First-principles data

TiF4 [C2/c], at 300 K / r²SCAN+rVV10 / κL,a: 1.4 W/(m K) / κph ∥ b: 1.1 W/(m K) / LTC along the c-axis: 2.5 W/(m K)
As2 Ni1 O6 [No. 162], at T = 600 K / r²SCAN+U / κL,a: 12 W/(m K) / κph ∥ b: 12 W/(m K) / LTC along the c-axis: 7.0 W/(m K)
Ge4 O9 Sr1 [No. 150], at T = 600 K / DFT (r2SCAN) / κ_lat: 1.4 W/(m K) / isotope-pure lattice thermal conductivity (LTC): 1.4 W/(m K) / lattice thermal conductivity at a grain size of 100 nm: 1.4 W/(m K) / lattice component of thermal diffusivity: 0.49 mm²/s / constant-volume heat capacity: 2.93 MJ/(m³ K) / mode-heat-capacity-weighted average anharmonic linewidth as a percentage of frequency: 4.6
Cs2 Mn3 S4 [No. 72], at T = 300 K / r²SCAN+rVV10 / κ_lat: 1.9 W/(m K) / isotope-pure lattice thermal conductivity (LTC): 1.9 W/(m K) / lattice thermal conductivity at a grain size of 100 nm: 1.4 W/(m K) / lattice component of thermal diffusivity: 1.3 mm²/s / constant-volume heat capacity: 1.50 MJ/(m³ K) / mode-heat-capacity-weighted average anharmonic linewidth as a percentage of frequency: 1.6
Cr1 Hf3 Se8 [No. 166], at T = 300 K / r²SCAN+rVV10 (remark: metallic, and in good metals electrons carry most of the heat; the lattice part leaves out scattering by electrons, so may be too high) / κL,a: 7.4 W/(m K) / κph ∥ b: 7.4 W/(m K) / LTC along the c-axis: 1.6 W/(m K)
ZrGe2O6 [P-31m], at 600 K / DFT (r2SCAN) / κ_lat: 8.1 W/(m K) / isotope-pure lattice thermal conductivity (LTC): 8.2 W/(m K) / lattice thermal conductivity at a grain size of 100 nm: 6.1 W/(m K) / lattice component of thermal diffusivity: 2.3 mm²/s / constant-volume heat capacity: 3.60 MJ/(m³ K) / mode-heat-capacity-weighted average anharmonic linewidth as a percentage of frequency: 2.8
AgPdInO4 [Imma], at 300 K / DFT (r2SCAN) / κ_lat: 4.0 W/(m K) / isotope-pure lattice thermal conductivity (LTC): 4.0 W/(m K) / lattice thermal conductivity at a grain size of 100 nm: 3.1 W/(m K) / lattice component of thermal diffusivity: 1.6 mm²/s / constant-volume heat capacity: 2.49 MJ/(m³ K) / mode-heat-capacity-weighted average anharmonic linewidth as a percentage of frequency: 1.8
Cr1 Nd1 O1 S2 [No. 12], at T = 300 K / DFT (r2SCAN) / κ_lat: 8.3 W/(m K) / isotope-pure lattice thermal conductivity (LTC): 8.5 W/(m K) / lattice thermal conductivity at a grain size of 100 nm: 5.2 W/(m K) / lattice component of thermal diffusivity: 3.9 mm²/s / constant-volume heat capacity: 2.12 MJ/(m³ K) / mode-heat-capacity-weighted average anharmonic linewidth as a percentage of frequency: 0.82
ZnSeO3 [Pnma], at 300 K / DFT (r2SCAN) / κ_lat: 2.0 W/(m K) / isotope-pure lattice thermal conductivity (LTC): 2.0 W/(m K) / lattice thermal conductivity at a grain size of 100 nm: 1.8 W/(m K) / lattice component of thermal diffusivity: 0.70 mm²/s / constant-volume heat capacity: 2.83 MJ/(m³ K) / mode-heat-capacity-weighted average anharmonic linewidth as a percentage of frequency: 4.9
SrZn2Ti2O7 [Imm2], at 300 K / DFT (r2SCAN) / κ_lat: 5.7 W/(m K) / isotope-pure lattice thermal conductivity (LTC): 5.7 W/(m K) / lattice thermal conductivity at a grain size of 100 nm: 4.0 W/(m K) / lattice component of thermal diffusivity: 2.1 mm²/s / constant-volume heat capacity: 2.65 MJ/(m³ K) / mode-heat-capacity-weighted average anharmonic linewidth as a percentage of frequency: 3.0
Li3 Nb1 O4 [No. 31], at T = 600 K / DFT (r2SCAN) / κL,a: 5.7 W/(m K) / κph ∥ b: 4.6 W/(m K) / LTC along the c-axis: 7.1 W/(m K)
Ca2 O5 Te1 [No. 15], at T = 600 K / DFT (r2SCAN) / κL,a: 2.3 W/(m K) / κph ∥ b: 2.3 W/(m K) / LTC along the c-axis: 3.1 W/(m K)
F3 O1 W1 [No. 19], at T = 600 K / r²SCAN+U / κ_lat: 1.4 W/(m K) / isotope-pure lattice thermal conductivity (LTC): 1.4 W/(m K) / lattice thermal conductivity at a grain size of 100 nm: 1.3 W/(m K) / lattice component of thermal diffusivity: 0.47 mm²/s / constant-volume heat capacity: 2.95 MJ/(m³ K) / mode-heat-capacity-weighted average anharmonic linewidth as a percentage of frequency: 5.8
Ca2 Mn1 O6 Sb1 [No. 11], at T = 300 K / r²SCAN+U / κ_lat: 4.9 W/(m K) / isotope-pure lattice thermal conductivity (LTC): 4.9 W/(m K) / lattice thermal conductivity at a grain size of 100 nm: 3.5 W/(m K) / lattice component of thermal diffusivity: 1.8 mm²/s / constant-volume heat capacity: 2.75 MJ/(m³ K) / mode-heat-capacity-weighted average anharmonic linewidth as a percentage of frequency: 2.2
Ba1 Ca1 Mn2 O5 [No. 123], at T = 300 K / r²SCAN+U / κ_lat: 8.7 W/(m K) / isotope-pure lattice thermal conductivity (LTC): 8.8 W/(m K) / lattice thermal conductivity at a grain size of 100 nm: 6.1 W/(m K) / lattice component of thermal diffusivity: 3.2 mm²/s / constant-volume heat capacity: 2.70 MJ/(m³ K) / mode-heat-capacity-weighted average anharmonic linewidth as a percentage of frequency: 1.7
Mg1 Na2 O4 Si1 [No. 7], at T = 600 K / DFT (r2SCAN) / κ_lat: 3.2 W/(m K) / isotope-pure lattice thermal conductivity (LTC): 3.2 W/(m K) / lattice thermal conductivity at a grain size of 100 nm: 2.7 W/(m K) / lattice component of thermal diffusivity: 1.1 mm²/s / constant-volume heat capacity: 2.97 MJ/(m³ K) / mode-heat-capacity-weighted average anharmonic linewidth as a percentage of frequency: 5.1